Calculated properties

DFT-PBEsol gives Os7Si6U4 (Im-3m) a f-electron excitation energy to the unoccupied bands in the Hubbard-I approximation of 2.6 eV.